First-principles data

Sc6Rh5Sn intermetallic in Immm, No. 71 was studied in r2SCAN, where its σ_abs/V for a small spherical nanoparticle in water at λ = 400–700 nm equals 21 μm²/μm³ and its σ_abs/V for a small spherical nanoparticle in water at λ = 700–1350 nm equals 6.7 μm²/μm³.
Au4GaBi2Sb (gold gallium bismuth antimonide) in P2/m, No. 10 was studied in r2SCAN, where its σ_abs/V for a small spherical nanoparticle in water at λ = 400–700 nm equals 7.6 μm²/μm³ and its σ_abs/V for a small spherical nanoparticle in water at λ = 700–1350 nm equals 1.8 μm²/μm³.
CuAgZn intermetallic in C2/m, No. 12 was studied in r2SCAN, where its σ_abs/V for a small spherical nanoparticle in water at λ = 400–700 nm equals 27 μm²/μm³ and its σ_abs/V for a small spherical nanoparticle in water at λ = 700–1350 nm equals 0.58 μm²/μm³.
Within r2SCAN, La4PNS2 in P2/m, No. 10 is found to have a σ_abs/V for a small spherical nanoparticle in water at λ = 400–700 nm of 7.9 μm²/μm³ and a σ_abs/V for a small spherical nanoparticle in water at λ = 700–1350 nm of 26 μm²/μm³.